Crystal & Space group & Method & Mean ε2 over 800–2500 nm (interband only, no Drude term) \\
\hline
NbRhIrIn & I-4m2 & r²SCAN & 31 \\
Zr5CuZn4 & P4/mmm & r²SCAN & 33 \\
TiNbGa6 & P4/mmm & r²SCAN & 21 \\
TiGaSb & P4/nmm & r²SCAN & 29 \\